When MgZr2O5 (Cmcm, No. 63) is calculated with DFT (r2SCAN), the single-particle level of the hole polaron measured from the VBM is 2.30 eV and the energy gain upon hole self-trapping is 0.77 eV.